DFT results

DFT (PBEsol) run on AuAgBi4 [P4/mmm] finished: lowest zone-center optical phonon frequency (negative if imaginary) = 49.40 cm-1
DFT (PBEsol) run on cubic NbC, +2.25% strain along [111], no Poisson relaxation finished: lowest zone-center optical phonon frequency (negative if imaginary) = 515.7 cm-1